First-principles data

monoclinic HfO2 (space group P21/c), Al on Hf's site next to Y on Hf's site; r2SCAN; lowest energy found at a separation of 4.54 Å relative to the nearest-neighbor pair (charge state -2) 0.22 eV